Simulation summary

Task: estimate the DFT-r2SCAN result for the (100) facet of AcRu4B4 (space group P42/n).
Answer: work function φ 4.69 eV

Q: What does DFT-PBEsol give for SrPbW2O8 (space group I-4)?
A: The mean atomic volume is 14.7 Å³/atom.

Task: estimate the PET-OMat-S+D3(BJ) (machine-learned potential) result for a sheet of AgGaBr4 (space group C2/m) (2 layers).
Answer: cleavage energy 0.23 J/m²

Task: estimate the DFT-HSE06 result for LiCaBi (space group P-62m).
Answer: theoretical E_g (direct) 1.18 eV, theoretical density 5.35 g/cm³ and E_compound − E_competing phases 7 meV/atom

Task: estimate the r2SCAN+rVV10 result for ZnIBr (space group Cc).
Answer: theoretical electronic band gap 3.39 eV

Q: What does DFT-PBE give for ScGa3Al2N6 (space group Cm)?
A: The shortest center-to-vertex distance in the Ga coordination polyhedron is 1.951 Å and the distance from Ga to its farthest first-shell neighbor is 2.016 Å.

Task: estimate the DFT-HSE06 result for TlGaSe2 (space group I4/mcm).
Answer: theoretical E_g (direct) 1.06 eV and theoretical density 6.65 g/cm³
In experiments on TlGaSe2 (I4/mcm), the density is 6.72 g/cm³ (TlSe type, high-pressure form II, directly measured density).

Q: What does DFT-r2SCAN give for Tb6OsIr (space group P21/m) (remark: 4f moments left out)?
A: The magnetic moment per atom is 0.00 μB/atom.

Task: estimate the DFT-r2SCAN result for Pt3Be (space group P4/mmm).
Answer: theoretical density 18.50 g/cm³, E_compound − E_competing phases 7 meV/atom, cohesion energy 5.64 eV per atom and DOS at E_F 0.58 per eV per atom

Q: What does DFT-r2SCAN give for SbO(AsO4) (space group C2/c)?
A: The theoretical E_g (direct) is 2.87 eV.

Task: estimate the DFT (LDA) result for a neutral O vacancy (site 3 of 4) in Mg4CdCuO6 (space group P2/m) (24-atom cell).
Answer: average outward displacement of the defect's nearest neighbors 0.117 Å and maximum displacement of a host atom from its unrelaxed position 0.177 Å

Task: estimate the DFT-r2SCAN result for SrS3 (strontium trisulfide) (space group P-421m).
Answer: heat of formation -1.20 eV per atom

Q: What does DFT-r2SCAN give for CsO (cesium peroxide) (space group Immm) ((001) in-plane biaxial strain of +2.4%, no out-of-plane cell relaxation)?
A: The strain-induced change in total energy is 4.539 meV/atom and the average in-plane stress (σ_xx + σ_yy)/2 (tensile > 0) is 1.253 GPa.

Q: What does DFT-r2SCAN give for hexagonal hafnium diboride (external pressure of 10 GPa)?
A: The bulk resistivity at room temperature is 4.3 μΩ cm.
Experimentally, HfB2 (P6/mmm) at ambient pressure has a resistivity of 10 μΩ cm.

Task: estimate the r2SCAN+rVV10 result for CsZn4As3 (space group P4/mmm).
Answer: K_0 42 GPa

Task: estimate the DFT-r2SCAN result for CsAu3 (space group I4122).
Answer: theoretical density 7.63 g/cm³, cohesion energy 2.86 eV per atom and DOS at E_F 0.215 per eV per atom

Task: estimate the PBE+D3(BJ) result for Se2S (space group C2) (-3% biaxial strain in the (001) plane, other dimensions held).
Answer: lowest zone-center optical phonon frequency (negative if imaginary) 135.4 cm-1

Q: What does DFT-PBE give for Rh3Pd2In6 (space group P4/mmm)?
A: The magnetic moment per atom is 0.00 μB/atom.

Q: What does DFT-PBEsol give for KNb3O7 (space group I-4m2)?
A: The heat of formation is -2.59 eV per atom.

Q: What does r2SCAN+D4 give for Ga2SeS (space group P3m1)?
A: The magnetic moment per atom is 0.00 μB/atom.

Q: What does AM05 give for ordered HgS0.5Te0.5 (space group P3m1) ((0001) plane strained biaxially by +2%)?
A: The mean atomic volume is 31.6 Å³/atom.

Q: What does r2SCAN+rVV10 give for LiTiP2S6 (space group C2)?
A: The theoretical electronic band gap is 0.66 eV.

Task: estimate the DFT-r2SCAN result for ZrSn2O6 (space group P42/mnm).
Answer: magnetic moment per atom 0.00 μB/atom

Task: estimate the DFT-PBEsol result for WSiN2 (space group P3m1).
Answer: lowest zone-center optical phonon frequency (negative if imaginary) 192.3 cm-1

Q: What does G0W0@HSE06 give for MnV2O4 (space group I41/amd) (start: HSE06)?
A: The G₀W₀(HSE06) fundamental gap is 3.06 eV, the minimum spin-conserving direct band gap (HSE06+G0W0) is 3.09 eV, the splitting between majority- and minority-spin conduction band edges in HSE06-based G0W0 is 0.13 eV and the VBM exchange splitting ΔE_ex (G₀W₀/HSE06) is 0.93 eV.

Task: estimate the DFT-r2SCAN result for PtRh (space group P-3m1) (remark: without LO-TO splitting).
Answer: highest Γ-point phonon frequency 223 cm-1

Task: estimate the DFT-PBEsol result for CaAlSi (space group C2/m).
Answer: magnetic moment per atom 0.00 μB/atom

Q: What does r2SCAN+U give for ZnFe4F14 (space group C2)?
A: The theoretical E_g (direct) is 4.04 eV.

Q: What does DFT-r2SCAN give for CsY3Zn4Te2 (space group P-6m2)?
A: The transport spin polarization (negative if minority spins dominate) is 0.0 %, the ω_p,min over all directions is 0.52 eV, the plasma frequency maximized over polarization directions is 2.47 eV, the ρλ product is 54.1 10⁻¹⁶ Ω m², the resistivity–mean free path product along the most favorable axis is 38.7 10⁻¹⁶ Ω m² and the worst-axis ρλ product is 269.2 10⁻¹⁶ Ω m².

Q: What does DFT-r2SCAN give for CaC2 (space group I4/mmm) (+0.8% biaxial strain in the (100) plane)?
A: The lowest zone-center optical phonon frequency (negative if imaginary) is 233.4 cm-1.

Q: What does DFT-HSE06 give for LiCaAgC4 (space group C2)?
A: The theoretical E_g (direct) is 4.23 eV.

Task: estimate the DFT-r2SCAN result for PtHgCd2 (space group I4/mmm).
Answer: magnetic moment per atom 0.00 μB/atom